r2SCAN+U gives CrNbO4 in C2/m a unit cell volume of 300.2 Å³ and a number of atoms in the cell of 24.